When Sr2Ge(100) [Pnma]/SnTe(100) [Fm-3m] is calculated with r²SCAN+rVV10, the work of separation is 0.974 J/m², the shortest distance across is 2.79 Å and the interface dipole is -2.12 eV. When MgO(100) [Fm-3m]/BaO2H2(001) [P21/c] is calculated with r²SCAN+rVV10, the work of separation is 0.67 J/m², the shortest distance across is 2.03 Å and the interface dipole is 1.09 eV. We ran r²SCAN+rVV10 on Ta5Si3(101) [I4/mcm]/W5Si3(101) [I4/mcm] and found that its work of separation is 5.98 J/m², its shortest distance across is 2.52 Å and its contact potential is -0.695 eV. When P6/mmm AlB2(10-12) on Fd-3m ZnRh2O4(100), fit 2 is calculated with r²SCAN+rVV10 (remark: this method failed a lab check: work of separation), the work of separation is 5.75 J/m². We ran r²SCAN+rVV10 on the interface between Cu(001) and Sn-terminated 211 MAX-type Ti2SnC(0001) and found that its work of separation is 2.52 J/m², its work of adhesion (at most twice the metal's surface energy) is 2.52 J/m², its contact angle is 76 degrees and its spacing is 2.32 Å. When Ge(111) [Fd-3m]/CaO(100) [Fm-3m] is calculated with r²SCAN+rVV10, the work of separation is 0.801 J/m², the shortest distance across is 1.93 Å and the interface dipole is 3.35 eV. When P63/mmc Ti2AlN(0001) on P63/mmc ScAl3C3(0001) is calculated with r²SCAN+rVV10 (remark: this method failed a lab check: work of separation), the work of separation is 1.61 J/m². We ran r²SCAN+rVV10 on Ba2Nb5O9(001) [P4/mmm]/K2MgH4(001) [I4/mmm] (remark: this method failed a lab check: work of separation) and found that its work of separation is 1.68 J/m². We ran r²SCAN+rVV10 on Ta(110) on YAlO3(100) (orthorhombic perovskite structure) (remark: this method failed a lab check: a work of adhesion's change between two substrates) and found that its work of separation is 1.95 J/m², its work of adhesion (at most twice the metal's surface energy) is 1.95 J/m² and its contact angle is 109 degrees. When C2/c PrNbO4(110) on C2/c BiVO4(110), fit 3 is calculated with r²SCAN+rVV10, the work of separation is 1.16 J/m², the shortest distance across is 2.19 Å and the interface dipole is -1.72 eV. When F-43m BN(110) on Fm-3m SnTe(110) is calculated with r²SCAN+rVV10, the work of separation is 0.37 J/m², the shortest distance across is 2.95 Å and the interface dipole is 0.24 eV. When ZrSi2(010) [Cmcm]/TiTe2(0001) [P-3m1] is calculated with r²SCAN+rVV10, the work of separation is 1.58 J/m², the shortest distance across is 2.86 Å and the contact potential is -1.59 eV. We ran r²SCAN+rVV10 on Bi2GeTe4(0001) [R-3m]/CdS(111)A [F-43m] and found that its work of separation is 0.371 J/m², its shortest distance across is 3.18 Å and its interface dipole is -0.434 eV. We ran r²SCAN+rVV10 on Ra(100) [Im-3m]/AlGaAs2(001) [P-4m2] [zincblende (100)] (remark: this method failed a lab check: work of separation) and found that its work of separation is 1.44 J/m². We ran r²SCAN+rVV10 on Cu2MgSiS4(010) [Pmn21]/MgTe2O5(010) [Pbcn] and found that its work of separation is 0.569 J/m², its shortest distance across is 2.03 Å and its interface dipole is 0.497 eV. We ran r²SCAN+rVV10 on CdZnTe2(100) [P-4m2] [zincblende (110)]/CaCN2(01-12) [R-3m] and found that its work of separation is 0.346 J/m², its shortest distance across is 2.07 Å and its interface dipole is 0.939 eV. When Ni(100) [Fm-3m]/HfMo2(100) [Fd-3m] is calculated with r²SCAN+rVV10, the work of separation is 4.92 J/m², the shortest distance across is 2.44 Å and the contact potential is 1.41 eV. When the interface between Ag(001) and Zr-terminated orthorhombic perovskite-type CaZrO3(010) is calculated with r²SCAN+rVV10 (remark: this method failed a lab check: a work of adhesion's change between two substrates), the work of separation is 0.90 J/m², the work of adhesion (at most twice the metal's surface energy) is 0.90 J/m² and the contact angle is 108 degrees. We ran r²SCAN+rVV10 on the interface between Ga(010) and C(111) (diamond type) (remark: this method failed its lab check) and found that its work of separation is 0.89 J/m², its work of adhesion (at most twice the metal's surface energy) is 0.89 J/m² and its contact angle is 109 degrees. In the lab, Ga on C (graphite) shows a work of adhesion of 0.17 J/m² (1273 K, liquid metal, wetting angle). When TiN(100) [Fm-3m]/MoSi2(001) [I4/mmm] is calculated with r²SCAN+rVV10, the work of separation is 1.52 J/m², the shortest distance across is 1.85 Å and the contact potential is -1.78 eV. When LaPd3(100) [Pm-3m]/MoO2(100) [P42/mnm] is calculated with r²SCAN+rVV10, the work of separation is 1.64 J/m², the shortest distance across is 2.29 Å and the contact potential is -3.15 eV. When the interface between Sb(0001) and rhenium diboride-type ReB2(11−20) is calculated with r²SCAN+rVV10, the work of separation is 1.90 J/m² and the spacing is 2.27 Å. When LaCuO3(01-12) [R-3c]/ZnO(11-20) [P63mc] is calculated with r²SCAN+rVV10 (remark: this method failed a lab check: work of separation), the work of separation is 2.48 J/m². We ran r²SCAN+rVV10 on RbHoSe2(0001) [R-3m]/MoSe2(0001) [P63/mmc] and found that its work of separation is 0.230 J/m², its shortest distance across is 3.45 Å and its interface dipole is -2.07 eV. We ran r²SCAN+rVV10 on I-42d AgAlSe2(101) on I-42d AgGaS2(101) and found that its work of separation is 1.26 J/m², its shortest distance across is 2.26 Å and its interface dipole is 0.24 eV. We ran r²SCAN+rVV10 on PaN(110) [Fm-3m]/GeTe(11-20) [R3m] (remark: this method failed a lab check: work of separation) and found that its work of separation is 1.91 J/m². We ran r²SCAN+rVV10 on GeTe(100) [Fm-3m]/In4Se3(010) [Pnnm] and found that its work of separation is 0.34 J/m², its shortest distance across is 2.86 Å and its interface dipole is -0.05 eV. We ran r²SCAN+rVV10 on the interface between Al3Sc(111) and ruthenium diboride-type RuB2(110) (remark: this method failed its lab check) and found that its work of separation is 3.27 J/m², its work of adhesion (at most twice the metal's surface energy) is 3.00 J/m² and its contact angle is 0 degrees. We ran r²SCAN+rVV10 on Li(111) [Im-3m]/Ta3B2(110) [P4/mbm] and found that its work of separation is 2.91 J/m², its shortest distance across is 2.27 Å and its contact potential is -2.07 eV. When InSe(0001) [R3m]/NdOCl(001) [P4/nmm] is calculated with r²SCAN+rVV10, the work of separation is 0.192 J/m², the shortest distance across is 3.52 Å and the interface dipole is -0.0349 eV. We ran r²SCAN+rVV10 on Mo3Ga(100) [Pm-3n]/LaSb(100) [Fm-3m] and found that its work of separation is 1.89 J/m², its shortest distance across is 2.55 Å and its contact potential is -0.02 eV. We ran r²SCAN+rVV10 on Sr4As2O(001) [I4/mmm]/Pb3O4(100) [Pbam] and found that its work of separation is 0.90 J/m², its shortest distance across is 2.45 Å and its interface dipole is -0.96 eV.